{"compound": "trigonal InGe2Se", "space_group": "P3m1", "method": "HSE06+D3", "cell volume [Å³]": 200.7, "number of formula units Z": 2, "volume per atom [Å³]": 25.09}
{"compound": "Cd2AsCl", "space_group": "P3m1", "method": "PBE", "cell volume (Z = 1) [Å³]": 124.2}
{"compound": "rhombohedral intermetallic Li4MgNiSn2", "space_group": "R3m", "method": "r2SCAN", "cell volume (hexagonal axes) [Å³]": 390.7, "number of atoms in the cell": 24, "volume per atom [Å³]": 16.28}
{"compound": "rhombohedral SnMg4Se2Te3", "space_group": "R3m", "method": "PET-OMat-S (machine-learned potential)", "cell volume (hexagonal axes) [Å³]": 765.6, "number of atoms in the cell": 30}
{"compound": "tetragonal indium niobium oxide (InNbO3)", "space_group": "P4mm", "method": "PBEsol", "remark": "doubtful: it relaxed to a cell whose proportions differ from the given one's by over 8%", "cell volume [Å³]": 75.24, "number of atoms in the cell": 5, "volume per atom [Å³]": 15.05}
{"compound": "TiWAl6", "space_group": "Cmmm", "method": "PBEsol", "cell volume [Å³]": 241.7, "number of atoms in the cell": 16}
{"compound": "monoclinic intermetallic YNi2Au3", "space_group": "Pc", "method": "r2SCAN", "cell volume (Z = 4) [Å³]": 398.9, "volume per atom [Å³]": 16.62}
{"compound": "rhombohedral Al3GaAs3Sb", "space_group": "R3m", "method": "HSE06", "cell volume (hexagonal axes) [Å³]": 586.7, "number of formula units Z": 3}